Computed values

Compound  Space group  Method  Density [g/cm^3]  Energy above the lowest-energy combination of other phases [meV atom⁻¹]  measured
thortveitite-type Mn2P2O7  C2/m  r2SCAN+U  3.71  -30  density = 3.71 g/cm³ (monoclinic, 298 K)